DFT results

| Crystal | Symmetry | System | Functional | Remark | Result |
|---|---|---|---|---|---|
| Np1 Rb3 Sb2 Te6 | C2/m, monoclinic | - | HSE06 hybrid DFT | - | theoretical minimum vertical gap between the valence and conduction bands 1.95 eV |
| ZnMoO4 | P2/c | electrons | r²SCAN+SOC | - | max. power factor/τ (T = 300 K) 4.8 ×10¹⁰ W/(m K² s); max. power factor/τ (T = 600 K) 14 ×10¹⁰ W/(m K² s); max. power factor/τ (T = 900 K) 22 ×10¹⁰ W/(m K² s) |
| Al3Zr electrode on SiO2 | - | - | r²SCAN with HSE06 band edges | a learned potential made the glass; doubtful | Φ_Bp 5.211 eV |
| B3 Ca5 F1 O9 | Cm, monoclinic | V_O center, on the 4b lattice site at 0.43, 0.23, 0.24 | r²SCAN with HSE06 band edges | further charges may be stable | no-phonon line energy for electron trapping by the defect in charge state +2 3.10 eV; Franck–Condon shift for electron capture at charge +2 2.12 eV; emission maximum assuming radiative electron capture by a center of charge +2 0.98 eV; emission linewidth at 300 K for electron capture by the +2 charge state 0.86 eV |
| Br3 I1 | P-1, triclinic | - | DD-r²SCANH | - | theoretical minimum direct energy gap 2.861 eV |
| In1 Sc5 | P-62m, hexagonal | - | optB86b-vdW | - | heat of formation -0.14 eV atom⁻¹ |
| MgScHf2N4 | Imma | - | r2SCAN meta-GGA | - | n(Sc 3d) per atom summed over filled states 1.5; mean energy of the filled scandium 3d states measured from the Fermi level -4.20 eV; n(Hf 5d) per atom summed over filled states 2.2; mean energy of the filled hafnium 5d states measured from the Fermi level -5.06 eV; n(N 2p) per atom summed over filled states 4.3; mean energy of the filled nitrogen 2p states measured from the Fermi level -4.77 eV |
| Cd1 In1 P1 S1 | R3m, rhombohedral | N_S center, at the defect's most favorable μ limit | r²SCAN+rVV10 with HSE06 band edges | - | formation energy at the VBM for charge state +1 3.85 eV; formation energy at the VBM for charge state 0 3.05 eV; formation energy at the VBM for charge state -1 3.11 eV |
| Ag3Cl4F | Cc | - | r²SCAN+rVV10 | - | theoretical energy band gap 0.11 eV |
| Sn2 Ti1 V5 | P-4m2, tetragonal | - | r2SCAN meta-GGA | - | Weiss temperature θ_W -1580 K |
| G-phase Ta6Co16Ge7 | - | - | r2SCAN meta-GGA | - | electronic DOS at the Fermi energy 0.54 per eV per atom |
| Ga1 N2 Sc1 | Cm, monoclinic | uniaxially strained by -1% along [010] | PET-OMAD-S (machine-learned potential) | - | wavenumber of the lowest-lying optical phonon at the Brillouin zone centre (negative if imaginary) 130.5 cm⁻¹ |
| Co2 S1 | Cmcm, orthorhombic | under 8 GPa | DFT-LDA | - | DOS near E_F (about ±0.2 eV) 0.876 states/eV per atom |
| I12 Pt1 Tb7 | R-3, rhombohedral | - | r²SCAN+rVV10 | - | B/G ratio 1.56; compressional wave velocity 2.66 km/s; transverse wave speed c_T 1.56 km/s; average sound speed v_avg 1.73 km/s; Debye temp. 155 K; κ_L,min 0.29 W m-1 K-1 |
| MgZnGa6 | P4/mmm | - | r2SCAN meta-GGA | - | unscreened plasma frequency 9.30 eV; square root of the mean-square Fermi velocity 13.8 ×10⁵ m/s; product of electrical resistivity ρ and carrier mean free path λ 8.18 ×10⁻¹⁶ Ω m²; minimum plasma frequency 8.96 eV; highest plasma frequency ω_p in any direction 9.47 eV; ρ × λ (best axis) 7.90 ×10⁻¹⁶ Ω m² |
| Gd2Mo3O12 | C2/c | - | Boltzmann equation in r²SCAN+U | - | proportion of κ_lat due to intermode phonon tunnelling at 300 K (Boltzmann transport, r²SCAN+U) 40.00 %; mean phonon Γ/ω at 300 K (r2SCAN+U BTE) 4.50 % |
| ZnxCd1−xTe (x = 0.9) | P63mc, hexagonal | random substitutional alloy | r²SCAN+rVV10 | - | enthalpy of mixing 4.0 meV per atom; regular-solution coefficient of the mixing energy 0.090 eV per shared site; ρ 5.71 g/cm3; volume expansion relative to Vegard's rule 0.0 % |
| Ba3 La1 S4 | Cmmm, orthorhombic | - | r²SCAN+rVV10 | - | unscreened plasma frequency 3.06 eV; square root of the mean-square Fermi velocity 6.32 ×10⁵ m/s; product of electrical resistivity ρ and carrier mean free path λ 33.3 ×10⁻¹⁶ Ω m²; minimum plasma frequency 2.90 eV; highest plasma frequency ω_p in any direction 3.15 eV; ρ × λ (best axis) 31.1 ×10⁻¹⁶ Ω m² |
| Fe1 Mg1 Mn1 O4 | P4122, tetragonal | - | r²SCAN+U | - | energy above the hull (EAH) 37 meV per atom; ρ 4.36 g/cm3 |
| Ta6O13(TeO3)2 | P63/m | Te on Ta's site | r²SCAN+rVV10 with HSE06 band edges | - | photoluminescence linewidth at 300 K for recombination of a valence-band hole with the defect in charge state -1 0.63 eV |
| Bi1 Nb12 Sn3 | Pmmm, orthorhombic | - | r2SCAN meta-GGA | - | unscreened plasma frequency 2.79 eV; square root of the mean-square Fermi velocity 2.06 ×10⁵ m/s; product of electrical resistivity ρ and carrier mean free path λ 14.9 ×10⁻¹⁶ Ω m²; minimum plasma frequency 2.71 eV; highest plasma frequency ω_p in any direction 2.84 eV; ρ × λ (best axis) 14.4 ×10⁻¹⁶ Ω m² |
| Ir2 Pt1 Zn3 Zr3 | P-62m, hexagonal | - | r2SCAN meta-GGA | - | d_NN(Pt–Zn) 2.58 Å; d_NN(Ir–Zn) 2.66 Å; d_NN(Zr–Ir) 2.78 Å |
| SrHfSnS4 | Pnma | carriers: electrons | HSE06 hybrid DFT | - | min[E_CB2(k) − E_CB1(k)] for k near the CBM (HSE06, up to 5 eV) 0.00 eV; limited density-of-states mass m_d for electrons with the HSE06 hybrid functional 1.02 m₀ |
| Mn2 Ta3 V1 | P4/mmm, tetragonal | - | r2SCAN meta-GGA | - | real part of the dielectric function at 633 nm 8.0; imaginary part of the dielectric function at 633 nm 26 |